formula  space group  method  result
Fr2MoBr6  Fm-3m, cubic  r²SCAN+U+rVV10  N_V (300 K) 2e+20 cm^-3; ΔE to next VB (same spin) 0.09 eV; ΔE to VB top of opposite spin 0.13 eV
MgHf5  P-62m, hexagonal  DFT-PBEsol  E_form 0.07 eV per atom
NbMnIrAl  F-43m, cubic  DFT-r2SCAN  calculated energy band gap 0.00 eV
P-3m1 CaMg2N2(10-11) on P-3m1 MgAl2C2(10-11), fit 3  -  r²SCAN+rVV10  separation work 2.74 J/m²; minimum interfacial distance 1.96 Å; interface dipole potential step ΔV -2.26 eV